When CsK2Ho(PO4)2 (P-3m1) is calculated with DFT (r2SCAN), the electron effective mass mn* (density of states) is 0.47 m_e, the conduction-band effective DOS at 300 K is 8.2e+18 cm⁻³, the energy offset of the second conduction band from the first is 0.23 eV, the hole mass is 5.8 m_e, the m*_DOS,h is 11 m_e and the valence-band effective DOS at 300 K is 9.5e+20 cm⁻³.

We ran DFT (r2SCAN) on Ca 2p core electrons in Ca2CrNbO6 (P21/c) (reference: calcium, in space group 225) and found that its core-electron binding energy (CEBE) measured from the VB top is 345.23 eV, its BE shift is -0.97 eV, its initial-state component of the XPS chemical shift is -3.27 eV and its BE shift due to core-hole screening is 2.30 eV.

When AuAg4Sb (P2/m) is calculated with DFT-PBEsol, the density of states N(E) averaged over approximately EF ± 0.4 eV is 0.291 states/eV per atom and the max. Γ phonon freq. (computed cell) is 158.4 cm⁻¹.

When a chromium atom occupying a molybdenum lattice site (CrMo) in 2H-MoS2 is calculated with r²SCAN+rVV10 with HSE06 band edges, the spectral width of the emission at T = 300 K (h⁺ capture, initial q = -1) is 0.22 eV.

When LaCuGa2Al (Imm2) is calculated with hybrid DFT (HSE06), the computed energy gap is 0.00 eV.

We ran DFT (r2SCAN) on Ca2Ir3Sn5 (Cmc21) and found that its closest Ir–Sn contact distance is 2.63 Å, its closest Ca–Ir contact distance is 2.88 Å and its closest Ca–Sn contact distance is 3.13 Å.

We ran DFT (r2SCAN) on Fe-Co-B metallic glass (19 at.% Co and 13 at.% B, balance Fe) (remark: a learned potential made the glass; some cells are partly ordered) and found that its harmonic cV at 500 K is 0.470 kJ/(kg K) and its harmonic cV at 600 K is 0.477 kJ/(kg K).

When Ti2RhAu (P4/mmm) is calculated with DFT (r2SCAN), the average QTAIM atomic volume of Ti is 10.4 Å3, the average QTAIM atomic volume of Rh is 20.2 Å3 and the average QTAIM atomic volume of Au is 22.4 Å3.

When Ti2RhPtCu2Al2 (P-4m2) is calculated with DFT (r2SCAN) (remark: metallic, and in good metals electrons carry most of the heat), the electronic thermal conductivity κe at 300 K estimated using the Wiedemann-Franz law is 11 W/m-K, the ratio of bulk to shear moduli (K/G) is 3.59, the speed of longitudinal sound waves is 5.38 km s⁻¹, the shear-wave speed cs is 2.42 km s⁻¹, the Debye velocity is 2.73 km s⁻¹, the Debye characteristic temperature is 337 K and the minimum lattice thermal conductivity κ_min is 0.98 W/m-K.

We ran r²SCAN+rVV10 on Tl3InSb2Se6 (C2/m) and found that its energy above the hull (EAH) is 13 meV/atom, its cohesive energy is 3.09 eV/atom, its theoretical density is 7.21 g/cm3 and its formation energy with SOC is -0.431 eV/atom.

We ran DFT (r2SCAN) on K3La(PO4)2 (P21/m) (remark: has imaginary modes) and found that its minimum phonon frequency (negative if imaginary) is -52 cm⁻¹, its phonon cutoff frequency is 1123 cm⁻¹ and its highest LO phonon frequency at Γ is 1123 cm⁻¹.

We ran PET-OMAD-S (machine-learned potential) on ordered Ba0.5Sr0.5PtPb3 (Amm2) and found that its E_f is -0.40 eV/atom.

When Tl3SeO3F3 (R3) (same cell size and shape as Tl3TeO3F3) is calculated with DFT-PBEsol, the computed energy gap is 1.50 eV.

We ran DFT (r2SCAN) on Ni2PdSi4 (R-3m) and found that its unscreened Drude plasma energy is 6.09 eV, its lowest principal unscreened plasma frequency is 3.11 eV, its lowest-energy plasmon is 19.33 eV, its opaque-surface solar absorptance α_sol is 42 %, its daylight transmission at 10 nm thickness is 29 % and its bandwidth of hyperbolic dispersion is 0.15 eV.

We ran vdW-DF-cx on a neutral silicon-on-copper antisite defect (SiCu) in BaCu2Si (R-3m) (pure-element reservoirs, 32-atom supercell) (remark: doubtful: it includes the strain energy of another functional's geometry) and found that its formation energy is -0.08 eV.

When ordered Sc0.5Al0.25Ga0.25N (C2/m) (+2.4% isotropic strain within the (001) plane) is calculated with DFT (LDA), the computed energy gap is 1.04 eV.

We ran r²SCAN+rVV10 with HSE06 band edges on Li on Mg's site in AgMg2AlSe4 (I-42m) (remark: further charges may be stable) and found that its (0/−1) charge transition level above the VBM is 0.66 eV and its (0/−1) charge transition level below the CBM is 2.25 eV.

When In3SbSe6 (P-1) is calculated with r²SCAN+rVV10, the theoretical density is 5.45 g/cm3, the energy above the convex hull of competing phases is 31 meV/atom and the cohesive energy is 3.25 eV/atom.

When conduction-band electrons in MgAu2F8 (P21/c) is calculated with HSE06+SOC, the thermopower at 600 K for a doping level of 1e+18 cm⁻³ is -766 uV/K, the thermopower at 600 K for a doping level of 1e+19 cm⁻³ is -568 uV/K, the thermopower at 600 K for a doping level of 1e+20 cm⁻³ is -370 uV/K and the thermopower at 600 K for a doping level of 1e+21 cm⁻³ is -171 uV/K.

We ran r²SCAN+rVV10 on P21/c La2SiO5(10-1) on Pc Ag2ZnSiS4(010) and found that its ideal work of separation is 0.556 J/m2, its minimum interfacial distance is 1.92 Å and its interface dipole potential is -0.881 eV.

When MoCu3 (Fm-3m) is calculated with DFT-PBEsol, the atomic volume is 12.4 A^3/atom.

We ran DFT (r2SCAN) on Mn2TiS4 (Cm) (T = 300 K) and found that its frequency at which the normalised accumulated lattice thermal conductivity for 100 nm crystallites reaches 50% is 63 cm⁻¹ and its frequency at which the normalised accumulated lattice thermal conductivity for 100 nm crystallites reaches 90% is 157 cm⁻¹.

We ran r²SCAN+rVV10 shifted to the HSE06 gap on SrSeO3 (P21/c) and found that its E_onset (direct absorption, α = 1/μm) is 5.90 eV, its computed E_onset − Eg is 0.01 eV, its E_onset (direct absorption, α = 10/μm) is 6.07 eV, its direct absorption coefficient at 589 nm is 0.00 per μm and its theoretical maximum power conversion efficiency of a 0.5 μm thick solar cell from direct absorption is 0.0 %.

We ran r²SCAN with HSE06 band edges on a hydrogen interstitial defect (H_i) in α-ZnP2 (P43212) and found that its zero-phonon transition energy for hole capture by the q = -1 defect is 1.08 eV, its Franck–Condon relaxation energy on hole trapping by the -1 charge state is 0.17 eV, its mean phonon energy Eph for capture of a hole by the -1 charge state is 65 meV, its lower bound on the electron–phonon coupling strength (Huang–Rhys S) for hole capture at defect charge -1 is 2.7, its classical barrier ΔEb for non-radiative hole capture in the -1 charge state is 1.18 eV and its luminescence band maximum for radiative capture of a hole by the defect with charge -1 is 0.91 eV.